Calculated properties

Compound, Symmetry, Theory, Result
Rh₂Cd, Fd3̄m, DFT-r2SCAN, unit-cell volume 388.7 Å³; number of atoms in the cell 24
BeRb₄P₂, R3̄m, r2SCAN+rVV10, unit-cell volume (hexagonal axes) 743.2 Å³; number of formula units Z 3
MoCr2C, Cmcm, DFT-r2SCAN, unit-cell volume 167.6 Å³; number of atoms in the cell 16; volume per atom 10.48 Å³
CrMnRbSe₂, Cccm, DFT-r2SCAN, unit-cell volume (20 atoms) 499.4 Å³; volume per atom 24.97 Å³
wurtzite BAs, P6₃mc, GFN1-xTB (tight binding), unit-cell volume 52.26 Å³; number of atoms in the cell 4; volume per atom 13.07 Å³
zinc-blende BeSe, F4̄3m, PET-OMat-S (machine-learned potential), unit-cell volume 138.9 Å³; number of formula units Z 4
ZrNiSi, Pnma, SOGGA, unit-cell volume 174.0 Å³; number of formula units Z 4
GaInSSe, Cm, rev-vdW-DF2, unit-cell volume 191.9 Å³; number of atoms in the cell 8; volume per atom 23.99 Å³
Mn₃O₆H, Pmn2₁, r2SCAN+U, unit-cell volume 178.2 Å³; number of atoms in the cell 20
ordered PtGe₀.₅Si₀.₅, P2₁/m, DFT-PBE, unit-cell volume 129.8 Å³; number of atoms in the cell 8
BiCmI6, C2, r2SCAN+rVV10, unit-cell volume (16 atoms) 698.9 Å³
alpha-PbO₂, Pbcn, SCAN+rVV10, unit-cell volume 163.1 Å³; number of atoms in the cell 12
MgHgCd₂Te₄, Cm, DFT-r2SCAN, unit-cell volume 558.9 Å³; number of formula units Z 2
CuMo, P4/mmm, MS1, unit-cell volume 26.93 Å³; number of atoms in the cell 2; volume per atom 13.46 Å³
CoMn, Pm3̄m, DFT (LDA), unit-cell volume (2 atoms) 21.45 Å³; volume per atom 10.72 Å³
FrNbS4, C2/c, r2SCAN+rVV10, unit-cell volume (24 atoms) 807.6 Å³; volume per atom 33.65 Å³